Calculated properties

compound  space group  theory  result
Hf2TiPt4Sb4  I-42m  r2SCAN  u<sub>rms</sub> of Hf along c at 298 K 0.064 Å; rms vibrational amplitude of hafnium in a direction perpendicular to c at 298 K 0.064 Å; u<sub>rms</sub> of Ti along c at 298 K 0.069 Å; rms vibrational amplitude of titanium in a direction perpendicular to c at 298 K 0.069 Å; u<sub>rms</sub> of Pt along c at 298 K 0.070 Å; rms vibrational amplitude of platinum in a direction perpendicular to c at 298 K 0.069 Å
Cs2 I6 O18 Zr1  R-3  r2SCAN  u<sub>rms</sub> of O along c at 298 K 0.142 Å; rms vibrational amplitude of oxygen in a direction perpendicular to c at 298 K 0.144 Å
H1 K1 N1 O2 P1  R-3  r2SCAN  u<sub>rms</sub> of N along c at 298 K 0.110 Å; rms vibrational amplitude of nitrogen in a direction perpendicular to c at 298 K 0.098 Å; u<sub>rms</sub> of H along c at 298 K 0.142 Å; rms vibrational amplitude of hydrogen in a direction perpendicular to c at 298 K 0.156 Å
HfTiO4  P2/c  r2SCAN  rms displacement of Hf along the a axis at 298 K 0.058 Å; u<sub>rms</sub>(Hf) along b at 298 K 0.058 Å; u<sub>rms</sub> of Hf along c at 298 K 0.058 Å; rms displacement of Ti along the a axis at 298 K 0.058 Å; u<sub>rms</sub>(Ti) along b at 298 K 0.061 Å; u<sub>rms</sub> of Ti along c at 298 K 0.057 Å
F1 La3 N4 Si1  Pnma  r2SCAN  rms displacement of N along the a axis at 298 K 0.088 Å; u<sub>rms</sub>(N) along b at 298 K 0.084 Å; u<sub>rms</sub> of N along c at 298 K 0.090 Å; rms displacement of F along the a axis at 298 K 0.092 Å; u<sub>rms</sub>(F) along b at 298 K 0.132 Å; u<sub>rms</sub> of F along c at 298 K 0.108 Å
Ga3 Ru1  P4<sub>2</sub>/mnm  r2SCAN  u<sub>rms</sub> of Ru along c at 298 K 0.060 Å; rms vibrational amplitude of ruthenium in a direction perpendicular to c at 298 K 0.055 Å; u<sub>rms</sub> of Ga along c at 298 K 0.098 Å; rms vibrational amplitude of gallium in a direction perpendicular to c at 298 K 0.088 Å
monoclinic SrNb<sub>2</sub>O<sub>6</sub>  -  r2SCAN  rms displacement of Sr along the a axis at 298 K 0.072 Å; u<sub>rms</sub>(Sr) along b at 298 K 0.074 Å; u<sub>rms</sub> of Sr along c at 298 K 0.098 Å; rms displacement of Nb along the a axis at 298 K 0.062 Å; u<sub>rms</sub>(Nb) along b at 298 K 0.063 Å; u<sub>rms</sub> of Nb along c at 298 K 0.061 Å
ordered Sr<sub>0.5</sub>Ca<sub>0.5</sub>O  I4<sub>1</sub>/amd  r2SCAN  u<sub>rms</sub> of Sr along c at 298 K 0.076 Å; rms vibrational amplitude of strontium in a direction perpendicular to c at 298 K 0.070 Å; u<sub>rms</sub> of Ca along c at 298 K 0.071 Å; rms vibrational amplitude of calcium in a direction perpendicular to c at 298 K 0.082 Å; u<sub>rms</sub> of O along c at 298 K 0.081 Å; rms vibrational amplitude of oxygen in a direction perpendicular to c at 298 K 0.088 Å
Al3 Cu1 La1  I4mm  r2SCAN  u<sub>rms</sub> of La along c at 298 K 0.081 Å; rms vibrational amplitude of lanthanum in a direction perpendicular to c at 298 K 0.070 Å; u<sub>rms</sub> of Cu along c at 298 K 0.085 Å; rms vibrational amplitude of copper in a direction perpendicular to c at 298 K 0.088 Å; u<sub>rms</sub> of Al along c at 298 K 0.086 Å; rms vibrational amplitude of aluminum in a direction perpendicular to c at 298 K 0.087 Å
monoclinic CaGa<sub>2</sub>O<sub>4</sub>  -  r2SCAN  rms displacement of O along the a axis at 298 K 0.106 Å; u<sub>rms</sub>(O) along b at 298 K 0.100 Å; u<sub>rms</sub> of O along c at 298 K 0.099 Å
ordered ZnTe<sub>0.5</sub>Se<sub>0.5</sub>  P-4m2  r²SCAN+rVV10  u<sub>rms</sub> of Zn along c at 298 K 0.119 Å; rms vibrational amplitude of zinc in a direction perpendicular to c at 298 K 0.120 Å; u<sub>rms</sub> of Te along c at 298 K 0.101 Å; rms vibrational amplitude of tellurium in a direction perpendicular to c at 298 K 0.102 Å; u<sub>rms</sub> of Se along c at 298 K 0.103 Å; rms vibrational amplitude of selenium in a direction perpendicular to c at 298 K 0.101 Å
Mg2 O6 Te1 Zn1  R3  r2SCAN  u<sub>rms</sub> of O along c at 298 K 0.078 Å; rms vibrational amplitude of oxygen in a direction perpendicular to c at 298 K 0.072 Å
H4 Mn1 N2 O4 S1  Pccn  r2SCAN  rms displacement of O along the a axis at 298 K 0.133 Å; u<sub>rms</sub>(O) along b at 298 K 0.122 Å; u<sub>rms</sub> of O along c at 298 K 0.124 Å
As4 Hg1 Mg1 Si2  I-4  r2SCAN  u<sub>rms</sub> of Mg along c at 298 K 0.128 Å; rms vibrational amplitude of magnesium in a direction perpendicular to c at 298 K 0.114 Å; u<sub>rms</sub> of Hg along c at 298 K 0.150 Å; rms vibrational amplitude of mercury in a direction perpendicular to c at 298 K 0.136 Å; u<sub>rms</sub> of Si along c at 298 K 0.091 Å; rms vibrational amplitude of silicon in a direction perpendicular to c at 298 K 0.092 Å
BaIr2In9  P6/mmm  r2SCAN  u<sub>rms</sub> of Ba along c at 298 K 0.123 Å; rms vibrational amplitude of barium in a direction perpendicular to c at 298 K 0.193 Å; u<sub>rms</sub> of Ir along c at 298 K 0.088 Å; rms vibrational amplitude of iridium in a direction perpendicular to c at 298 K 0.072 Å; u<sub>rms</sub> of In along c at 298 K 0.108 Å; rms vibrational amplitude of indium in a direction perpendicular to c at 298 K 0.114 Å
Rb2UO4  I4/mmm  r2SCAN  u<sub>rms</sub> of Rb along c at 298 K 0.113 Å; rms vibrational amplitude of rubidium in a direction perpendicular to c at 298 K 0.125 Å; u<sub>rms</sub> of U along c at 298 K 0.085 Å; rms vibrational amplitude of uranium in a direction perpendicular to c at 298 K 0.063 Å; u<sub>rms</sub> of O along c at 298 K 0.119 Å; rms vibrational amplitude of oxygen in a direction perpendicular to c at 298 K 0.118 Å
B2 O5 Sr2  P2<sub>1</sub>/c  r2SCAN  rms displacement of Sr along the a axis at 298 K 0.085 Å; u<sub>rms</sub>(Sr) along b at 298 K 0.087 Å; u<sub>rms</sub> of Sr along c at 298 K 0.091 Å; rms displacement of B along the a axis at 298 K 0.091 Å; u<sub>rms</sub>(B) along b at 298 K 0.081 Å; u<sub>rms</sub> of B along c at 298 K 0.087 Å
Ba3 Na1 O6 Pa1  R-3c  r2SCAN  u<sub>rms</sub> of O along c at 298 K 0.108 Å; rms vibrational amplitude of oxygen in a direction perpendicular to c at 298 K 0.118 Å
C-type Tm<sub>2</sub>Si<sub>2</sub>O<sub>7</sub>  -  r2SCAN  rms displacement of O along the a axis at 298 K 0.080 Å; u<sub>rms</sub>(O) along b at 298 K 0.094 Å; u<sub>rms</sub> of O along c at 298 K 0.086 Å
Cu2 O5 Y2  Pnma  r2SCAN  rms displacement of Y along the a axis at 298 K 0.064 Å; u<sub>rms</sub>(Y) along b at 298 K 0.077 Å; u<sub>rms</sub> of Y along c at 298 K 0.065 Å; rms displacement of Cu along the a axis at 298 K 0.093 Å; u<sub>rms</sub>(Cu) along b at 298 K 0.063 Å; u<sub>rms</sub> of Cu along c at 298 K 0.095 Å
F1 Ge4 Na5 O16 Pr4  I-4  r2SCAN  u<sub>rms</sub> of Na along c at 298 K 0.168 Å; rms vibrational amplitude of sodium in a direction perpendicular to c at 298 K 0.125 Å; u<sub>rms</sub> of Pr along c at 298 K 0.078 Å; rms vibrational amplitude of praseodymium in a direction perpendicular to c at 298 K 0.072 Å; u<sub>rms</sub> of Ge along c at 298 K 0.068 Å; rms vibrational amplitude of germanium in a direction perpendicular to c at 298 K 0.077 Å
In4 Mg1 Mn1 Se8  R3m  r²SCAN+rVV10  u<sub>rms</sub> of Mg along c at 298 K 0.119 Å; rms vibrational amplitude of magnesium in a direction perpendicular to c at 298 K 0.123 Å; u<sub>rms</sub> of Mn along c at 298 K 0.111 Å; rms vibrational amplitude of manganese in a direction perpendicular to c at 298 K 0.147 Å; u<sub>rms</sub> of In along c at 298 K 0.129 Å; rms vibrational amplitude of indium in a direction perpendicular to c at 298 K 0.124 Å
LaAu<sub>3</sub>(CN)<sub>6</sub>·3H<sub>2</sub>O  P6<sub>3</sub>/mcm  r²SCAN+rVV10  u<sub>rms</sub> of La along c at 298 K 0.079 Å; rms vibrational amplitude of lanthanum in a direction perpendicular to c at 298 K 0.108 Å; u<sub>rms</sub> of Au along c at 298 K 0.106 Å; rms vibrational amplitude of gold in a direction perpendicular to c at 298 K 0.146 Å; u<sub>rms</sub> of C along c at 298 K 0.110 Å; rms vibrational amplitude of carbon in a direction perpendicular to c at 298 K 0.149 Å
Al1 Bi1 Br6  P-1  r²SCAN+rVV10  rms displacement of Bi along the a axis at 298 K 0.158 Å; u<sub>rms</sub>(Bi) along b at 298 K 0.156 Å; u<sub>rms</sub> of Bi along c at 298 K 0.154 Å; rms displacement of Al along the a axis at 298 K 0.168 Å; u<sub>rms</sub>(Al) along b at 298 K 0.151 Å; u<sub>rms</sub> of Al along c at 298 K 0.145 Å
C<sub>8</sub>H<sub>10</sub>CoN<sub>4</sub>O<sub>6</sub>S<sub>2</sub>  P-1  r²SCAN+rVV10  rms displacement of Co along the a axis at 298 K 0.135 Å; u<sub>rms</sub>(Co) along b at 298 K 0.129 Å; u<sub>rms</sub> of Co along c at 298 K 0.093 Å; rms displacement of C along the a axis at 298 K 0.118 Å; u<sub>rms</sub>(C) along b at 298 K 0.112 Å; u<sub>rms</sub> of C along c at 298 K 0.094 Å
cristobalite-type BPO4  I-4  r2SCAN  u<sub>rms</sub> of B along c at 298 K 0.068 Å; rms vibrational amplitude of boron in a direction perpendicular to c at 298 K 0.069 Å; u<sub>rms</sub> of P along c at 298 K 0.059 Å; rms vibrational amplitude of phosphorus in a direction perpendicular to c at 298 K 0.061 Å; u<sub>rms</sub> of O along c at 298 K 0.083 Å; rms vibrational amplitude of oxygen in a direction perpendicular to c at 298 K 0.077 Å
YScO2Se  P21/m  r2SCAN  rms displacement of O along the a axis at 298 K 0.091 Å; u<sub>rms</sub>(O) along b at 298 K 0.072 Å; u<sub>rms</sub> of O along c at 298 K 0.073 Å; rms displacement of Se along the a axis at 298 K 0.089 Å; u<sub>rms</sub>(Se) along b at 298 K 0.108 Å; u<sub>rms</sub> of Se along c at 298 K 0.092 Å
CuB4O7  Cmcm  r2SCAN  rms displacement of Cu along the a axis at 298 K 0.055 Å; u<sub>rms</sub>(Cu) along b at 298 K 0.078 Å; u<sub>rms</sub> of Cu along c at 298 K 0.052 Å; rms displacement of B along the a axis at 298 K 0.056 Å; u<sub>rms</sub>(B) along b at 298 K 0.058 Å; u<sub>rms</sub> of B along c at 298 K 0.056 Å
CaSc(BO3)2  R-3  r2SCAN  u<sub>rms</sub> of O along c at 298 K 0.115 Å; rms vibrational amplitude of oxygen in a direction perpendicular to c at 298 K 0.098 Å
SrB4O7  Pmn21  r2SCAN  rms displacement of O along the a axis at 298 K 0.061 Å; u<sub>rms</sub>(O) along b at 298 K 0.064 Å; u<sub>rms</sub> of O along c at 298 K 0.062 Å
inverse perovskite Ba<sub>3</sub>SiO  -  r²SCAN+rVV10  rms displacement of Ba along the a axis at 298 K 0.130 Å; u<sub>rms</sub>(Ba) along b at 298 K 0.124 Å; u<sub>rms</sub> of Ba along c at 298 K 0.125 Å; rms displacement of Si along the a axis at 298 K 0.131 Å; u<sub>rms</sub>(Si) along b at 298 K 0.126 Å; u<sub>rms</sub> of Si along c at 298 K 0.125 Å
SmNbO4  C2/c  r2SCAN  rms displacement of Sm along the a axis at 298 K 0.068 Å; u<sub>rms</sub>(Sm) along b at 298 K 0.065 Å; u<sub>rms</sub> of Sm along c at 298 K 0.070 Å; rms displacement of Nb along the a axis at 298 K 0.067 Å; u<sub>rms</sub>(Nb) along b at 298 K 0.072 Å; u<sub>rms</sub> of Nb along c at 298 K 0.061 Å